First-principles data

Formula; Space group; Method; Enthalpy of mixing ΔH_mix from the R3m end members ZnO and MgO [meV atom⁻¹]
Mg3ZnO4; Pm; DFT-PBEsol; -7.527